DFT results

Sr2V2O5 [Ama2] by r2SCAN+U => conventional cell volume 984.2 Å³, number of formula units Z 8
Ag2TeO3 [P2_1/c] by MACE-MPA-0+D3(BJ) (machine-learned potential) => unit cell volume 360.4 Å³, number of formula units Z 4
V12AlSn3 [Fm-3] by HSE06 => volume of the conventional unit cell 930.8 Å³, number of formula units Z 4, volume per atom 14.54 Å³
Sn4SSe2Te [Pmmm] by PET-OMat-S (machine-learned potential) => unit cell volume 226.4 Å³, number of atoms in the cell 8
V2RuB2 [P4/mbm] by r2SCAN => conventional cell volume 99.40 Å³, number of formula units Z 2, volume per atom 9.940 Å³
SrZrO2Br2 [P4mm] by PET-OMat-S+D3(BJ) (machine-learned potential) => unit cell volume 121.1 Å³, number of formula units Z 1, volume per atom 20.19 Å³
TaVNi6 [Pmm2] by PBEsol => unit cell volume (8 atoms) 90.84 Å³
RuCu2 [P-3m1] by PET-OMat-S (machine-learned potential) => volume of the unit cell 38.10 Å³, number of atoms in the cell 3, volume per atom 12.70 Å³